a TlCdSbBr<sub>6</sub>(11-20) slab (P312, no. 149) (10.7-Å-thick slab) was studied in HISS (remark: doubtful: it includes the strain energy of another functional's geometry), where its surface energy equals 0.08 J/m².
The (10-10) surface of ScSe (P63/mmc) was studied in r2SCAN, where its surface energy equals 0.81 J/m².
an Ag<sub>5</sub>Au<sub>2</sub>Al(201) slab (Pbam, no. 55) was studied in r2SCAN, where its surface energy equals 0.93 J/m².
Within r2SCAN, a Ba<sub>2</sub>AcSF<sub>5</sub>(101) slab (P4/nmm, no. 129) is found to have a surface energy of 0.55 J/m².